First-principles data

crystal; space group; system; functional; remark; result; measured
tetragonal Zr2CuSb3; P-4m2, No. 115; -; r2SCAN meta-GGA; -; "E above hull 65 meV/atom; cohesive energy 4.35 eV per atom; density of states at the Fermi level 0.45 per eV per atom; γ_band 6.36 mJ/(mol K²); volumetric mass density 7.63 g/cm^3; formation energy per atom including spin-orbit coupling -0.528 eV per atom"; -
trigonal PdRhTeO6; P-31c, No. 163; -; r2SCAN meta-GGA; -; "E above hull 53 meV/atom; cohesive energy 4.02 eV per atom; density of states at the Fermi level 0.14 per eV per atom; γ_band 2.97 mJ/(mol K²); volumetric mass density 7.06 g/cm^3; formation energy per atom including spin-orbit coupling -0.805 eV per atom"; -
non-crystalline B0.58Si0.42OxNy (N/(N+O) = 0.07); -; -; r²SCAN+rVV10; "a learned potential made the glass; the cells have voids"; "lattice vibrational entropy at 300 K 1.60 k_B per atom; ZPVE 120 meV/atom"; -
monoclinic W2Rh4Pt3; C2/m, No. 12; -; r2SCAN meta-GGA; -; "E above hull 67 meV/atom; cohesive energy 6.29 eV per atom; density of states at the Fermi level 0.89 per eV per atom; γ_band 18.81 mJ/(mol K²); volumetric mass density 17.15 g/cm^3; formation energy per atom including spin-orbit coupling -0.205 eV per atom"; -
triclinic Sr6Ca2Co5Fe3O24; P1, No. 1; -; r²SCAN+U; -; "E above hull 59 meV/atom; density of states at the Fermi level 0.11 per eV per atom; γ_band 10.4 mJ/(mol K²); volumetric mass density 5.36 g/cm^3"; -
tetragonal ZrNbZn6; P4/mmm, No. 123; -; PBEsol+DMFT; -; γ_el 9.824 mJ/(mol K²); -
monoclinic TaTeS; P21/m, No. 11; -; r²SCAN+rVV10; -; "E above hull 81 meV/atom; cohesive energy 5.41 eV per atom; density of states at the Fermi level 0.47 per eV per atom; γ_band 3.36 mJ/(mol K²); volumetric mass density 7.71 g/cm^3; formation energy per atom including spin-orbit coupling -0.768 eV per atom"; -
monoclinic HfNbSe2Te2; Cm, No. 8; -; PBEsol+DMFT; -; γ_el 8.226 mJ/(mol K²); -
monoclinic Y4CuPSe2; P2/m, No. 10; -; r2SCAN meta-GGA; -; "E above hull 69 meV/atom; cohesive energy 5.14 eV per atom; density of states at the Fermi level 0.54 per eV per atom; γ_band 10.16 mJ/(mol K²); volumetric mass density 5.36 g/cm^3"; -
CrSi2-type NbGe2; -; -; r²SCAN, harmonic; -; "ω_upper/ω_lower of the lowest phonon gap (r2SCAN, 1 if none) 1; zero-point energy (r2SCAN) 33.1 meV/atom; DFT (r2SCAN) vibrational entropy at T = 298 K 91.8 J/(mol K)"; -
Y6PdSe3S2; C2/m; -; r2SCAN meta-GGA; -; "E above hull 17 meV/atom; cohesive energy 5.44 eV per atom; density of states at the Fermi level 0.41 per eV per atom; γ_band 11.6 mJ/(mol K²); volumetric mass density 5.61 g/cm^3"; -
InS; Pnnm; -; r2SCAN meta-GGA; -; "molar heat capacity at constant volume at 50 K 16.2 J/(mol K); molar heat capacity at constant volume at 100 K 30.0 J/(mol K); molar heat capacity at constant volume at 200 K 42.4 J/(mol K); molar heat capacity at constant volume at 298 K 46.2 J/(mol K); molar heat capacity at constant volume at 600 K 49.0 J/(mol K); molar heat capacity at constant volume at 1000 K 49.6 J/(mol K)"; heat capacity 49.5 J/(mol K)
NaN3; C2/m; -; r2SCAN meta-GGA; -; "S_vib(50 K) 7.6 J/(mol K); S_vib(100 K) 28.0 J/(mol K); S_vib(200 K) 64.4 J/(mol K); S_vib(298 K) 91.2 J/(mol K); S_vib(600 K) 145.6 J/(mol K); S_vib(1000 K) 190.4 J/(mol K)"; NaN3 (R-3m): standard entropy 96.9 J/(mol K) (298.15 K)
hexagonal Mg2Ni7Al12; P-6, No. 174; -; r2SCAN meta-GGA; -; "E above hull 120 meV/atom; cohesive energy 4.18 eV per atom; density of states at the Fermi level 0.34 per eV per atom; γ_band 16.8 mJ/(mol K²); volumetric mass density 4.51 g/cm^3"; -
Sr2RuGa; R3m; +1.5% biaxial strain in the (0001) plane, other dimensions held; PBEsol+DMFT; -; γ_el 10.652 mJ/(mol K²); -
orthorhombic NiNb2O6; Pbcn, No. 60; -; a learned potential, harmonic, on a structure that the potential relaxed and DFT didn't; -; "upper-to-lower edge frequency ratio of the lowest phonon band gap (machine-learning potential, 1 if no gap) 1; E_ZP (ML potential) 72.1 meV/atom; S_vib (298 K, MLIP) 154.8 J/(mol K)"; -
Ta2Nb2VN5; P-6m2; -; PBEsol+DMFT; -; γ_el 1.31 mJ/(mol K²); -
tetragonal Sr2Zn3AlSn4; P-4m2, No. 115; -; r2SCAN meta-GGA; -; "E above hull 20 meV/atom; cohesive energy 2.83 eV per atom; density of states at the Fermi level 0.18 per eV per atom; γ_band 4.2 mJ/(mol K²); volumetric mass density 5.85 g/cm^3; formation energy per atom including spin-orbit coupling -0.371 eV per atom"; -
tetragonal Co4PdPt3; I4/mmm, No. 139; -; PBEsol+DMFT; -; γ_el 226.08 mJ/(mol K²); -
Ba3PuTe4; Cmmm; -; r²SCAN+rVV10; -; "E above hull 46 meV/atom; cohesive energy 4.45 eV per atom; density of states at the Fermi level 0.43 per eV per atom; γ_band 8.08 mJ/(mol K²); volumetric mass density 6.03 g/cm^3; formation energy per atom including spin-orbit coupling -1.865 eV per atom"; -
Pd2RhSe2; Ibam; -; r2SCAN meta-GGA; -; "E above hull 31 meV/atom; cohesive energy 4.05 eV per atom; density of states at the Fermi level 0.40 per eV per atom; γ_band 4.70 mJ/(mol K²); volumetric mass density 9.22 g/cm^3"; -
LaRh2B; P6222; -; r2SCAN meta-GGA; -; "E above hull 81 meV/atom; cohesive energy 5.94 eV per atom; density of states at the Fermi level 0.44 per eV per atom; γ_band 4.16 mJ/(mol K²); volumetric mass density 8.89 g/cm^3"; -
tetragonal Ba8Au5F; I-4, No. 82; -; r2SCAN meta-GGA; -; "E above hull 95 meV/atom; cohesive energy 3.39 eV per atom; density of states at the Fermi level 0.67 per eV per atom; γ_band 22.3 mJ/(mol K²); volumetric mass density 5.93 g/cm^3; formation energy per atom including spin-orbit coupling -0.935 eV per atom"; -
trigonal Y2Ni12P7; P-3, No. 147; -; r2SCAN meta-GGA; -; "E above hull 7 meV/atom; cohesive energy 4.98 eV per atom; density of states at the Fermi level 0.51 per eV per atom; γ_band 25.2 mJ/(mol K²); volumetric mass density 7.08 g/cm^3"; -